When La₃O₄F (Cmcm) is calculated with r2SCAN meta-GGA, the unit cell volume is 566.7 Å³ and the number of atoms in the cell is 32.